We ran r²SCAN on β-Mn-type Pd$_{3}$Ag$_{2}$S and found that its nearest-neighbour Pd–S distance is 2.30 Å and its d$_{NN}$(Ag–Ag) is 2.75 Å. When Pd8Cu2Te in C2/m is calculated with r²SCAN, the nearest-neighbour Pd–Cu distance is 2.54 Å and the nearest-neighbour Pd–Te distance is 2.67 Å. We ran r²SCAN on Ba$_{3}$Au$_{2}$In in P4/mmm, no. 123 and found that its nearest-neighbour Ba–Au distance is 3.46 Å and its nearest-neighbour Ba–In distance is 3.67 Å. We ran r²SCAN on LaIr$_{2}$Ge$_{2}$ in P4/nmm, no. 129 and found that its nearest-neighbour Ir–Ge distance is 2.48 Å and its nearest-neighbour La–Ir distance is 3.26 Å.